DFT results

## Mg5Se2Te3 (R3m)
DFT (r2SCAN) results
softest optical mode frequency at q = 0 (negative if unstable): 28.66 1/cm